First-principles data

We ran SevenNet-l3i5 (machine-learned potential) on V3N5 (Cmcm) and found that its unit cell volume is 342.1 Å³ and its number of atoms in the cell is 32.

We ran r2SCAN on LaGa2Al (Amm2) and found that its unit cell volume (Z = 4) is 349.3 Å³.

We ran rev-vdW-DF2 on titanium triselenide (Cmcm, No. 63) and found that its unit cell volume (Z = 4) is 344.7 Å³.

We ran HSE06 on SnNa2BrI3 (I4mm, No. 107) and found that its cell volume (Z = 2) is 612.5 Å³ and its volume per atom is 43.75 Å³.

We ran PBEsol on Ni2VGe (P21/m, No. 11) and found that its unit cell volume is 95.13 Å³ and its number of formula units Z is 2.

When Mn23Ba11KBP24 (Cm, No. 8) is calculated with r2SCANh, the cell volume is 2610 Å³ and the number of atoms in the cell is 120.

We ran r2SCAN+rVV10 on In2SbSe5 (P3m1, No. 156) and found that its unit cell volume (48 atoms) is 1297 Å³.

We ran PET-OMat-S (machine-learned potential) on La2SbSe (Imma) and found that its volume of the conventional unit cell is 1018 Å³ and its number of atoms in the cell is 32.